Simulation summary

r2SCAN shifted to the HSE06 gap run on In2Ti2O7 in #12 finished: n (λ = 589 nm, E at 32° to c) = 2.00, b-axis refractive index at 589 nm = 2.02, 589 nm refractive index along an indicatrix axis inclined at 21° to a = 2.06
r2SCAN+U+rVV10 shifted to the HSE06 gap run on Rb3K3CrBr8 in #12 finished: n(589 nm) for E ⊥ bc = 1.59, b-axis refractive index at 589 nm = 1.61, refractive index along the c axis at 589 nm = 1.62
r2SCAN+rVV10 shifted to the HSE06 gap run on La2Bi7O14 in P1 finished: refractive index at 589 nm for light polarized at 53° to b = 2.21, n (λ = 589 nm, E at 18° to c) = 2.27, 589 nm refractive index along an indicatrix axis inclined at 28° to a = 2.42
r2SCAN shifted to the HSE06 gap run on EuCm3(PO4)4 in #8 finished: b-axis refractive index at 589 nm = 1.78, n (λ = 589 nm, E at 34° to c) = 1.84, 589 nm refractive index along an indicatrix axis inclined at 42° to a = 1.89
r2SCAN shifted to the HSE06 gap run on Sr4HgSn2 in #166 finished: ordinary index n_o at 589 nm (E ⊥ c) = 3.30, refractive index along the c axis at 589 nm = 3.43
r2SCAN+rVV10 shifted to the HSE06 gap run on ZnGaCl4 in #2 finished: refractive index at 589 nm for light polarized at 12° to b = 1.84, 589 nm refractive index along an indicatrix axis inclined at 18° to a = 1.85, index of refraction at 589 nm for light polarized perpendicular to the ab-plane = 1.92
r2SCAN shifted to the HSE06 gap run on Mg2IrH5 in #107 finished: ordinary index n_o at 589 nm (E ⊥ c) = 2.42, refractive index along the c axis at 589 nm = 2.75
r2SCAN+U+rVV10 shifted to the HSE06 gap run on RbSrFe2Br8 in #1 finished: refractive index at 589 nm for light polarized at 22° to b = 1.95, refractive index at 589 nm nearly parallel to a* = 1.96, n (λ = 589 nm, E at 17° to c) = 2.03